| crystal | symmetry | method | volume [Å³/atom] |
|---|---|---|---|
| Ir4PdAuZn6 | I4/mmm | PBEsol | 13.7 |